Calculations on Mg3Cd5O8 [R-3m] with r2SCAN yield a cell volume V (hexagonal axes, 48 atoms) of 562.6 Å³. With r2SCAN, we obtain for ThNi<sub>2</sub>P<sub>2</sub> [I4/mmm] a volume of the conventional unit cell (Z = 2) of 154.3 Å³. Calculations on BaAlSiH [P3m1] with r²SCAN+rVV10 yield a unit-cell volume (4 atoms) of 83.88 Å³. With PET-OMAD-S+D3(BJ) (machine-learned potential), we obtain for diarsenic triselenide [C2/m] a cell volume (20 atoms) of 425.4 Å³ and a volume per atom of 21.27 Å³. Calculations on Sc4Au3Zn [R-3m] with r2SCAN yield a unit cell volume (hexagonal axes) of 461.0 Å³, a number of formula units Z of 3 and a volume per atom of 19.21 Å³. With LDA, we obtain for Mg<sub>2</sub>Pt<sub>4</sub>Pd<sub>2</sub>B [I4/mmm] a unit cell volume of 254.1 Å³ and a number of atoms in the cell of 18. Calculations on PbSnSeTe [P3m1] with PET-OMat-S (machine-learned potential) yield a volume of the conventional unit cell of 166.7 Å³ and a number of atoms in the cell of 4. With r2SCAN, we obtain for Mg<sub>4</sub>TiN<sub>4</sub> [P-1] a cell volume (18 atoms) of 213.7 Å³ and a volume per atom of 11.87 Å³. With r2SCAN, we obtain for In2Al2P3Sb [Amm2] a cell volume (16 atoms) of 401.0 Å³ and a volume per atom of 25.06 Å³. With PBEsol, we obtain for K<sub>6</sub>NbPSe<sub>8</sub> [R3] a unit-cell volume (hexagonal axes, 48 atoms) of 1474 Å³. Calculations on BaFeRhP<sub>2</sub> [I-4m2] with SevenNet-0 (machine-learned potential) yield a conventional cell volume (10 atoms) of 194.3 Å³. With BEEF-vdW, we obtain for CaAu<sub>2</sub>F<sub>8</sub> [C2/m] a conventional cell volume (22 atoms) of 382.5 Å³. Calculations on InBAsSb [Pmm2] with MACE-MPA-0 (machine-learned potential) yield a unit cell volume of 91.26 Å³ and a number of formula units Z of 1. Calculations on Hf3MoC4 [Pmmm] with PBEsol yield a unit cell volume of 92.91 Å³ and a number of atoms in the cell of 8. With PBE, we obtain for InGaPSb [P3m1] a cell volume V of 112.6 Å³ and a number of formula units Z of 1. Calculations on NbPdS<sub>2</sub> [R-3m] with r2SCAN yield a conventional cell volume (hexagonal axes, Z = 3) of 215.9 Å³. With r²SCAN+rVV10, we obtain for GeTa<sub>4</sub>Te<sub>4</sub> [Pbam] a cell volume (Z = 4) of 954.7 Å³ and a volume per atom of 26.52 Å³. With PET-OMAD-S (machine-learned potential), we obtain for WAlO4 [Cmmm] a unit cell volume of 119.2 Å³ and a number of atoms in the cell of 12. With PBEsol, we obtain for CoNi<sub>6</sub>Ga [P-6m2] a conventional cell volume (Z = 4) of 342.1 Å³. With r²SCAN+rVV10, we obtain for La<sub>3</sub>SbS<sub>3</sub> [R3c] a conventional cell volume (hexagonal axes, Z = 6) of 1087 Å³. Calculations on Ga<sub>2</sub>PAs [F-43m] with MACE-MPA-0 (machine-learned potential) yield a cell volume V of 1421 Å³, a number of formula units Z of 16 and a volume per atom of 22.21 Å³. With HSE06+D3, we obtain for Mg<sub>6</sub>Sb<sub>3</sub>As [P3m1] a unit cell volume of 233.3 Å³, a number of formula units Z of 1 and a volume per atom of 23.33 Å³. With r2SCAN, we obtain for CsSc<sub>3</sub>In<sub>3</sub>(NO<sub>2</sub>)F<sub>20</sub> [P-1] a unit cell volume of 469.8 Å³ and a number of formula units Z of 1. Calculations on elpasolite-type Cs<sub>2</sub>KAgF<sub>6</sub> with WC yield a volume of the unit cell (Z = 4) of 774.9 Å³ and a volume per atom of 19.37 Å³. Calculations on CaBi(PO<sub>4</sub>)Cl<sub>2</sub> [P-1] with r²SCAN+rVV10 yield a unit cell volume (18 atoms) of 323.3 Å³. With PBEsol, we obtain for silver aluminium diselenide [R3m] a cell volume V (hexagonal axes) of 296.3 Å³ and a number of formula units Z of 3. With LDA, we obtain for Sc<sub>2</sub>IrZn [Fm-3m] a unit-cell volume (Z = 4) of 258.8 Å³. Calculations on Sc<sub>5</sub>Tl<sub>4</sub> [P6<sub>3</sub>/mcm] with r2SCAN yield a cell volume V (Z = 2) of 420.1 Å³. With PBEsol, we obtain for IrPt<sub>5</sub> [P2/m] a unit-cell volume of 89.22 Å³ and a number of atoms in the cell of 6. Calculations on YScS<sub>3</sub> [Pnma] with r2SCAN yield a volume of the unit cell of 426.0 Å³, a number of formula units Z of 4 and a volume per atom of 21.30 Å³. Calculations on LaMg<sub>3</sub>Sb<sub>3</sub> [R-3] with r²SCAN+rVV10 yield a unit cell volume (hexagonal axes) of 1294 Å³ and a number of formula units Z of 6. Calculations on Au<sub>3</sub>TaSe<sub>3</sub>S [R3m] with PBEsol yield a volume of the unit cell (hexagonal axes) of 637.4 Å³ and a number of formula units Z of 3.